First-principles data

1. SrGeCO (P3m1): DFT-LDA volume of the unit cell 62.42 Å³, number of formula units Z 1, volume per atom 15.61 Å³
2. Ag1 Ti2 (No. 139): r2SCAN meta-GGA volume of the conventional unit cell 102.5 Å³, number of formula units Z 2
3. O6 Pb1 Pd1 Pt2 (No. 65): MACE-MPA-0 (machine-learned potential) conventional cell volume 257.6 Å³, number of atoms in the cell 20, volume per atom 12.88 Å³
4. face-centered cubic Ir: MEAM (force field) unit-cell volume (4 atoms) 56.62 Å³
5. Cl6 Cr1 Cs2 Fe1 (No. 12): DFT (PBEsol) unit cell volume 517.1 Å³, number of atoms in the cell 20
6. SnSiO4 (P-421m): SevenNet-0 (machine-learned potential) volume of the conventional unit cell 122.1 Å³, number of atoms in the cell 12
7. B6 V2 Zr1 (No. 166): PET-OMAD-S (machine-learned potential) cell volume (hexagonal axes, Z = 3) 230.7 Å³
8. Al1 Bi2 Fe1 O6 (No. 146): PET-OMat-S (machine-learned potential) cell volume V (hexagonal axes) 364.3 Å³, number of formula units Z 3, volume per atom 12.14 Å³
9. KSbSe2 (Pm): r²SCAN+rVV10 unit cell volume (Z = 1) 122.0 Å³
10. Cr1 Ga1 P1 (No. 189): PET-OMat-S (machine-learned potential) cell volume 119.0 Å³, number of formula units Z 3, volume per atom 13.22 Å³
11. B2 Nb1 (No. 166): r2SCAN meta-GGA cell volume V (hexagonal axes, Z = 6) 177.7 Å³
12. VW4O12 (Fmm2): r²SCAN+U unit cell volume 834.4 Å³, number of atoms in the cell 68, volume per atom 12.27 Å³
13. La1 O6 Ti2 Y1 (No. 225): DFT (PBEsol) unit cell volume (40 atoms) 465.7 Å³
14. HfTaCN (P3m1): MACE-MPA-0 (machine-learned potential) volume of the conventional unit cell (Z = 1) 47.37 Å³, volume per atom 11.84 Å³
15. La3Pt (Cmcm): r2SCAN meta-GGA cell volume V 508.3 Å³, number of atoms in the cell 16
16. Rb17Na6InAl8F48 (R3m): r2SCAN meta-GGA unit-cell volume (hexagonal axes) 3626 Å³, number of atoms in the cell 240
17. Au1 Mo1 Pt1 Ta1 (No. 47): PET-OMat-S (machine-learned potential) unit cell volume 65.45 Å³, number of atoms in the cell 4
18. In2 Mg1 S3 Se1 (No. 1): r²SCAN+D4 cell volume 181.4 Å³, number of formula units Z 1
19. Cl3 H4 N1 (No. 160): r2SCAN meta-GGA cell volume V (hexagonal axes) 336.0 Å³, number of formula units Z 3
20. Nb11 Pd1 (No. 123): r2SCAN meta-GGA unit cell volume (24 atoms) 424.8 Å³, volume per atom 17.70 Å³
21. Al3 As4 In2 Sb1 (No. 44): WC unit-cell volume 521.7 Å³, number of formula units Z 2
22. Ge2 Ni1 Pt1 (No. 31): PET-OMat-S (machine-learned potential) volume of the conventional unit cell 123.7 Å³, number of formula units Z 2, volume per atom 15.47 Å³
23. Si4 Ta2 Ti1 Zr1 (No. 25): DFT (PBE) volume of the unit cell 129.3 Å³, number of atoms in the cell 8
24. S3 Sn1 Te1 W1 (No. 11): rVV10 unit-cell volume (Z = 2) 291.5 Å³